DFT results

| compound | symmetry | functional | remark | result |
|---|---|---|---|---|
| InAlCl₆ | #5 | PET-OMat-S+D3(BJ) (machine-learned potential) | - | volume of the conventional unit cell 394.2 Å³; number of atoms in the cell 16 |
| AlTa₃ | #166 | MACE-MPA-0 (machine-learned potential) | - | volume of the conventional unit cell (hexagonal axes, Z = 3) 208.2 Å³ |
| HfZrGe₂O₈ | #82 | r2SCAN | - | volume of the conventional unit cell 249.7 Å³; number of formula units Z 2; volume per atom 10.40 Å³ |
| Rb3TbHo2Se6 | C2/m | r2SCAN+rVV10 | - | volume of the conventional unit cell (24 atoms) 717.1 Å³ |
| BaFeF4 | Cmc21 | r2SCAN+rVV10 | - | volume of the conventional unit cell (Z = 4) 355.0 Å³; volume per atom 14.79 Å³ |
| VMnFeZn | F-43m | LDA | doubtful: the cell isn't fully relaxed | volume of the conventional unit cell 178.8 Å³; number of atoms in the cell 16 |
| IrCu | #221 | PBEsol | - | volume of the conventional unit cell 25.39 Å³; number of formula units Z 1; volume per atom 12.69 Å³ |
| PbBiO₂(NO₃) | #8 | r2SCAN+rVV10 | - | volume of the conventional unit cell (Z = 4) 457.6 Å³ |
| La₂Ni₂Au | #65 | r2SCAN | - | volume of the conventional unit cell (Z = 2) 214.4 Å³; volume per atom 21.44 Å³ |
| Ta₃Mn₂ | #166 | PET-OMat-S (machine-learned potential) | - | volume of the conventional unit cell (hexagonal axes) 228.9 Å³; number of formula units Z 3 |
| C₃H₂N₂S | #1 | r2SCAN+D4 | - | volume of the conventional unit cell (16 atoms) 234.2 Å³; volume per atom 14.64 Å³ |
| Rb2PbZnF6 | Fm-3m | PET-MAD-S 1.6+D3(BJ) (machine-learned potential) | - | volume of the conventional unit cell 687.3 Å³; number of formula units Z 4 |
| InBr | Cmcm | PET-OMat-S (machine-learned potential) | - | volume of the conventional unit cell (8 atoms) 272.9 Å³; volume per atom 34.12 Å³ |
| Sb₂Se₃ | #12 | r2SCAN+D3(BJ) | - | volume of the conventional unit cell (20 atoms) 562.2 Å³ |
| AgBiF₄ | #65 | PBEsol | - | volume of the conventional unit cell (12 atoms) 215.0 Å³; volume per atom 17.92 Å³ |
| MgAgP | #129 | vdW-DF2 | - | volume of the conventional unit cell (Z = 2) 117.3 Å³ |
| Ge₂Te₃ | #148 | HSE06+D3 | - | volume of the conventional unit cell (hexagonal axes) 932.1 Å³; number of atoms in the cell 30 |
| ZrTa | P-3m1 | PET-OMat-S (machine-learned potential) | - | volume of the conventional unit cell (Z = 2) 82.87 Å³; volume per atom 20.72 Å³ |
| Mg2Si2P3As | C2 | PET-OMat-S (machine-learned potential) | - | volume of the conventional unit cell 349.9 Å³; number of atoms in the cell 16 |
| KAgBeSiS₄ | #82 | r2SCAN | - | volume of the conventional unit cell (Z = 2) 329.0 Å³ |
| Nb₂SbO₆ | #15 | r2SCAN | - | volume of the conventional unit cell 465.5 Å³; number of formula units Z 4; volume per atom 12.93 Å³ |
| Mn₂ZnC | #166 | PBEsol | - | volume of the conventional unit cell (hexagonal axes) 128.8 Å³; number of atoms in the cell 12; volume per atom 10.73 Å³ |
| Be2Cd3S3Te2 | R3m | r2SCAN | - | volume of the conventional unit cell (hexagonal axes) 731.5 Å³; number of formula units Z 3; volume per atom 24.38 Å³ |
| CrMnInC | #164 | r2SCAN | - | volume of the conventional unit cell (Z = 2) 106.9 Å³ |
| wurtzite-derived Mg₂PN₃ | - | PBE | - | volume of the conventional unit cell (24 atoms) 265.7 Å³ |
| CdHg3Se4 | I-42m | PBEsol | - | volume of the conventional unit cell (16 atoms) 458.5 Å³; volume per atom 28.66 Å³ |
| K5AgO2Se | P4/mmm | WC | - | volume of the conventional unit cell 247.8 Å³; number of formula units Z 1 |
| Y₄Cu₂ZnGa | #166 | r2SCAN | - | volume of the conventional unit cell (hexagonal axes) 525.4 Å³; number of atoms in the cell 24 |
| W3MoS8 | Pm | rev-vdW-DF2 | - | volume of the conventional unit cell 215.0 Å³; number of formula units Z 1 |
| LaBiAl2O6 | R32 | MACE-MPA-0 (machine-learned potential) | - | volume of the conventional unit cell (hexagonal axes) 336.4 Å³; number of formula units Z 3; volume per atom 11.21 Å³ |
| AgSiTe₂ | #129 | r2SCAN+rVV10 | - | volume of the conventional unit cell (8 atoms) 193.8 Å³ |
| KTe | P63/mmc | HSE06 | - | volume of the conventional unit cell (8 atoms) 342.0 Å³ |